Calculated properties

[r2SCAN+rVV10 with independent particles and G0W0's gap, where absorption reaches 1 per μm] zincblende MgSe, gap: G0W0, wavelength: 589, thickness: 500: photon energy at α = 1 × 10⁴ cm⁻¹ = 4.64 eV
[r2SCAN+D4 with independent particles and r2SCAN+D4's gap, where absorption reaches 1 per μm] 1T-Lu2CCl2 (remark: by direct transitions alone, 0.16 eV above the indirect gap): photon energy at α = 1 × 10⁴ cm⁻¹ = 1.32 eV